DFT results

Crystal  Symmetry  System  measured  Functional  Result
calcium hafnium titanium antimonide Ca2HfTiSb4  P2_1/m, no. 11  SL with (m, n) = (2, 2)  -  PET-OMat-S (machine-learned potential)  modulus of rigidity (Hill average) 25.35 GPa; Hill Young's modulus EH 65.84 GPa; Poisson's ratio (Voigt–Reuss–Hill average) 0.299; longitudinal sound speed in the polycrystalline material 3.830 km s⁻¹; transverse acoustic velocity vT in polycrystalline form 2.052 km s⁻¹; Debye temperature from elastic constants 226.4 K
Ca  P63/mmc  -  Ca (α fcc, Fm-3m): density = 1550 kg/m³ (298 K)  DFT (r2SCAN)  mass per unit volume 1.54 g/cm3